First-principles data

Q: What does r2SCAN give for La₂NiAu₃Ga₄ (space group P-4m2)?
A: The width of the hyperbolic region is 0.00 eV and the mean imaginary part of the interband dielectric function from 800 to 2500 nm is 35.

Task: estimate the r2SCAN result for SrRhZnIn (space group R3m).
Answer: width of the hyperbolic region 0.05 eV and mean imaginary part of the interband dielectric function from 800 to 2500 nm 46

Task: estimate the r2SCAN result for Mg₂Ag₃Ga (space group Cmmm).
Answer: width of the hyperbolic region 0.00 eV and mean imaginary part of the interband dielectric function from 800 to 2500 nm 40

Task: estimate the r2SCAN result for Fe2Ni (space group P-3m1).
Answer: width of the hyperbolic region 0.00 eV and mean imaginary part of the interband dielectric function from 800 to 2500 nm 20

Task: estimate the r2SCAN result for Ta2VRh (space group P4/mmm).
Answer: width of the hyperbolic region 0.00 eV and mean imaginary part of the interband dielectric function from 800 to 2500 nm 52

Q: What does r2SCAN give for La₃Hf (space group I4/mmm)?
A: The width of the hyperbolic region is 0.00 eV and the mean imaginary part of the interband dielectric function from 800 to 2500 nm is 67.

Task: estimate the r2SCAN result for Mg₁₄ZrSn (space group P-6m2).
Answer: width of the hyperbolic region 0.00 eV and mean imaginary part of the interband dielectric function from 800 to 2500 nm 73

Q: What does r2SCAN give for Y3AgAu2 (space group P4/mmm)?
A: The width of the hyperbolic region is 0.00 eV and the mean imaginary part of the interband dielectric function from 800 to 2500 nm is 28.

Q: What does r2SCAN give for Ca2Cu (space group C2/m)?
A: The width of the hyperbolic region is 0.00 eV and the mean imaginary part of the interband dielectric function from 800 to 2500 nm is 33.

Task: estimate the r2SCAN result for Mg₈Pt₂In (space group C2/m).
Answer: width of the hyperbolic region 0.00 eV and mean imaginary part of the interband dielectric function from 800 to 2500 nm 56

Task: estimate the r2SCAN result for La₆ZnGe (space group I4/mmm).
Answer: width of the hyperbolic region 0.00 eV and mean imaginary part of the interband dielectric function from 800 to 2500 nm 61

Q: What does r2SCAN give for Mg₂ZrIr₂ (space group Cmmm)?
A: The width of the hyperbolic region is 0.09 eV and the mean imaginary part of the interband dielectric function from 800 to 2500 nm is 26.

Q: What does r2SCAN give for Sr₆Ag₅In (space group Immm)?
A: The width of the hyperbolic region is 0.00 eV and the mean imaginary part of the interband dielectric function from 800 to 2500 nm is 23.

Q: What does r2SCAN give for BaRhPt2In4 (space group R-3m)?
A: The width of the hyperbolic region is 0.00 eV and the mean imaginary part of the interband dielectric function from 800 to 2500 nm is 28.

Q: What does r2SCAN give for BaPd2As2 (space group I4/mmm)?
A: The width of the hyperbolic region is 0.00 eV and the mean imaginary part of the interband dielectric function from 800 to 2500 nm is 18.

Q: What does r2SCAN give for Zr₃TiIn (space group Cmcm)?
A: The width of the hyperbolic region is 0.00 eV and the mean imaginary part of the interband dielectric function from 800 to 2500 nm is 47.

Task: estimate the r2SCAN result for YRhPt₂Si₂ (space group P-3m1).
Answer: width of the hyperbolic region 0.12 eV and mean imaginary part of the interband dielectric function from 800 to 2500 nm 20

Q: What does r2SCAN give for ZrRh4Al5 (space group P4/mmm)?
A: The width of the hyperbolic region is 0.00 eV and the mean imaginary part of the interband dielectric function from 800 to 2500 nm is 37.

Q: What does r2SCAN give for CaZrAs (space group P4/nmm)?
A: The width of the hyperbolic region is 0.32 eV and the mean imaginary part of the interband dielectric function from 800 to 2500 nm is 9.2.

Q: What does r²SCAN+rVV10 give for MgTi₈S₁₆ (space group P-3m1)?
A: The width of the hyperbolic region is 0.20 eV and the mean imaginary part of the interband dielectric function from 800 to 2500 nm is 4.9.

Q: What does r2SCAN give for Sc₃Ni₄Zn (space group R-3m)?
A: The width of the hyperbolic region is 0.00 eV and the mean imaginary part of the interband dielectric function from 800 to 2500 nm is 22.

Task: estimate the r2SCAN result for Mg₄FeRh₅ (space group P4/mmm).
Answer: width of the hyperbolic region 0.00 eV and mean imaginary part of the interband dielectric function from 800 to 2500 nm 29

Task: estimate the r2SCAN result for La₂Ag₃GaAl₄ (space group P-4m2).
Answer: width of the hyperbolic region 0.00 eV and mean imaginary part of the interband dielectric function from 800 to 2500 nm 26

Task: estimate the r2SCAN result for Hf2PdAl8 (space group P4/mmm).
Answer: width of the hyperbolic region 0.00 eV and mean imaginary part of the interband dielectric function from 800 to 2500 nm 42

Task: estimate the r2SCAN result for ThPdAl (space group P-62m).
Answer: width of the hyperbolic region 0.00 eV and mean imaginary part of the interband dielectric function from 800 to 2500 nm 41

Task: estimate the r2SCAN result for Mg₅Ga₂Bi (space group I4/mcm).
Answer: width of the hyperbolic region 0.00 eV and mean imaginary part of the interband dielectric function from 800 to 2500 nm 39

Task: estimate the r2SCAN result for RhSn (space group P63/mmc).
Answer: width of the hyperbolic region 0.00 eV and mean imaginary part of the interband dielectric function from 800 to 2500 nm 19

Task: estimate the r2SCAN result for Y₆Ni₂Pd (space group Immm).
Answer: width of the hyperbolic region 0.00 eV and mean imaginary part of the interband dielectric function from 800 to 2500 nm 37

Q: What does r2SCAN give for YPd4P2 (space group Cmmm)?
A: The width of the hyperbolic region is 0.00 eV and the mean imaginary part of the interband dielectric function from 800 to 2500 nm is 35.

Q: What does r2SCAN give for SrLa₂Au₆ (space group P6/mmm)?
A: The width of the hyperbolic region is 0.00 eV and the mean imaginary part of the interband dielectric function from 800 to 2500 nm is 27.

Task: estimate the r2SCAN result for SrPt₃Ga₄ (space group P4/mmm).
Answer: width of the hyperbolic region 0.00 eV and mean imaginary part of the interband dielectric function from 800 to 2500 nm 40

Task: estimate the r2SCAN result for Zr₁₂PtIn₃ (space group P4/mmm).
Answer: width of the hyperbolic region 0.00 eV and mean imaginary part of the interband dielectric function from 800 to 2500 nm 55